Computed values

LiTl2CrF6 (Fm-3m) (element: Li) was studied in harmonic phonons (r2SCAN, with PBEsol+U's Born charges), where its r2SCAN-calculated lowest optical vibrational frequency at Γ (minus sign for imaginary modes) equals 62 cm^-1, its r2SCAN maximum zone-center phonon frequency without the nonanalytic correction equals 500 cm^-1, its lowest r2SCAN phonon frequency at zone-boundary points q = G/2 (negative if imaginary) equals 24 cm^-1, its frequency of the most unstable phonon mode from r2SCAN (negative, or 0 if all modes are stable) equals 0 cm^-1, its highest lattice vibrational frequency from the r2SCAN meta-GGA equals 531 cm^-1 and its centre of gravity of the r²SCAN vibrational density of states equals 219 cm^-1. BiCuTe2 (P3m1) was studied in r2SCAN+rVV10, harmonic, where its r2SCAN-calculated lowest optical vibrational frequency at Γ (minus sign for imaginary modes) equals 41 cm^-1, its r2SCAN maximum zone-center phonon frequency without the nonanalytic correction equals 162 cm^-1, its lowest r2SCAN phonon frequency at zone-boundary points q = G/2 (negative if imaginary) equals 14 cm^-1, its frequency of the most unstable phonon mode from r2SCAN (negative, or 0 if all modes are stable) equals 0 cm^-1, its highest lattice vibrational frequency from the r2SCAN meta-GGA equals 164 cm^-1 and its centre of gravity of the r²SCAN vibrational density of states equals 96 cm^-1. Within r2SCAN, harmonic, Pt3Bi2Se2 (I213) is found to have a r2SCAN-calculated lowest optical vibrational frequency at Γ (minus sign for imaginary modes) of 15 cm^-1, a r2SCAN maximum zone-center phonon frequency without the nonanalytic correction of 223 cm^-1, a lowest r2SCAN phonon frequency at zone-boundary points q = G/2 (negative if imaginary) of -13 cm^-1, a frequency of the most unstable phonon mode from r2SCAN (negative, or 0 if all modes are stable) of -13 cm^-1 and a highest lattice vibrational frequency from the r2SCAN meta-GGA of 223 cm^-1.